Calculated properties

BaPuF6 (Fm-3m) / r²SCAN / electron density of states mass: 27 m_e / effective density of conduction states at 300 K: 3.5e+21 per cm³ / distance to the next conduction band of its spin: 0.00 eV / distance to the conduction bottom of the other spin: 1.67 eV / hole density of states mass: 32 m_e / effective density of valence states at 300 K: 4.5e+21 per cm³
MnGeO4 (Cmmm) / r2SCAN+U / electron density of states mass: 0.55 m_e / effective density of conduction states at 300 K: 1e+19 per cm³ / distance to the next conduction band of its spin: 0.95 eV / hole mass: 1.6 m_e / hole density of states mass: 1.5 m_e / effective density of valence states at 300 K: 4.8e+19 per cm³
C13H13Cl2CuN3OS (P-1) / r2SCAN+rVV10 / electron density of states mass: 8.5 m_e / effective density of conduction states at 300 K: 6.2e+20 per cm³ / distance to the next conduction band of its spin: 0.00 eV / distance to the conduction bottom of the other spin: 1.68 eV / hole mass: 19 m_e / hole density of states mass: 9.8 m_e
Ba3Ge2As4 (C2/c) / r2SCAN+rVV10 / electron density of states mass: 0.70 m_e / effective density of conduction states at 300 K: 1.5e+19 per cm³ / distance to the next conduction band: 0.44 eV / hole mass: 1.0 m_e / hole density of states mass: 1.6 m_e / effective density of valence states at 300 K: 5.1e+19 per cm³
AgPdF6 (P-1) / r²SCAN / electron density of states mass: 6.8 m_e / effective density of conduction states at 300 K: 4.4e+20 per cm³ / distance to the next conduction band of its spin: 0.03 eV / distance to the conduction bottom of the other spin: 1.27 eV / hole mass: 9.4 m_e / hole density of states mass: 6.0 m_e
Na3Th(CO3)4 (R32) / r²SCAN / electron density of states mass: 22 m_e / effective density of conduction states at 300 K: 2.5e+21 per cm³ / distance to the next conduction band of its spin: 3.51 eV / distance to the conduction bottom of the other spin: 3.58 eV / hole mass: 25 m_e / hole density of states mass: 17 m_e
Ba2ZnTe2F2 (P-4m2) / r2SCAN+rVV10 / electron density of states mass: 0.35 m_e / effective density of conduction states at 300 K: 5.3e+18 per cm³ / distance to the next conduction band: 0.46 eV / hole mass: 1.0 m_e / hole density of states mass: 3.8 m_e / effective density of valence states at 300 K: 1.8e+20 per cm³
CsNaPtH6 (P312) / r²SCAN / electron density of states mass: 3.2 m_e / effective density of conduction states at 300 K: 1.4e+20 per cm³ / distance to the next conduction band: 1.05 eV / hole mass: 2.0 m_e / hole density of states mass: 2.8 m_e / effective density of valence states at 300 K: 1.2e+20 per cm³
C5H5NS (P21/c) / r2SCAN+rVV10 / electron density of states mass: 5.6 m_e / effective density of conduction states at 300 K: 3.3e+20 per cm³ / distance to the next conduction band: 0.00 eV / hole mass: 3.9 m_e / hole density of states mass: 4.6 m_e / effective density of valence states at 300 K: 2.5e+20 per cm³
AlMo4S8 (F-43m) / r²SCAN / electron density of states mass: 4.0 m_e / effective density of conduction states at 300 K: 2e+20 per cm³ / distance to the next conduction band of its spin: 1.21 eV / distance to the conduction bottom of the other spin: 1.05 eV / hole mass: 4.7 m_e / hole density of states mass: 5.1 m_e
Sr8MgMn6O20 (P1) / r2SCAN+U / electron density of states mass: 6.1 m_e / effective density of conduction states at 300 K: 3.8e+20 per cm³ / distance to the next conduction band of its spin: 0.07 eV / hole density of states mass: 14 m_e / effective density of valence states at 300 K: 1.3e+21 per cm³ / distance to the next valence band of its spin: 0.20 eV